formula	space group	case	method	unpaired electrons (charge -2)	unpaired electrons (charge -3)
α-Ga4GeO8	#12	Ga vacancy (V_Ga), 4i position, fractional coordinates 0.46, 0, 0.28	r2SCAN with HSE06 band edges	1	0.00